Computed values

According to r²SCAN, AlB2-type NbB2 [P6/mmm] has a conventional cell volume of 27.69 Å³ and a number of atoms in the cell of 3.
According to r²SCAN, SnSr2O2S2 [C2/m] has a conventional cell volume (14 atoms) of 279.3 Å³.
According to PBEsol+D3(BJ), CdI2-type silicon disulfide has a conventional cell volume (3 atoms) of 50.82 Å³.
According to SevenNet-0 (machine-learned potential), GaAlIn2Se6 [P-6m2] has a conventional cell volume of 254.2 Å³ and a number of formula units Z of 1.
According to r²SCAN, AuLa3Ge [P-1] has a conventional cell volume of 300.5 Å³, a number of formula units Z of 2 and a volume per atom of 30.05 Å³.
According to EAM (force field), PdFe3 [P-6m2] has a conventional cell volume of 50.77 Å³ and a number of atoms in the cell of 4.
According to BEEF-vdW, Zn3Pt5 [Pbam] has a conventional cell volume of 243.8 Å³ and a number of atoms in the cell of 16.
At the r2SCAN+rVV10 level, Sn3Hg2Se8 [C2/m] shows a conventional cell volume (26 atoms) of 686.7 Å³ and a volume per atom of 26.41 Å³.
At the GGA-PBEsol level, Bi4Cu3Mg3 [P-43m] shows a conventional cell volume (Z = 1) of 261.3 Å³.
According to GGA-PBEsol, ZnPo [F-43m] has a conventional cell volume (8 atoms) of 247.9 Å³.
According to PET-OMAD-S (machine-learned potential), MoHfCN [P3m1] has a conventional cell volume (Z = 1) of 43.87 Å³.
At the r²SCAN level, AgYSrS3 [C2/m] shows a conventional cell volume of 559.4 Å³ and a number of formula units Z of 4.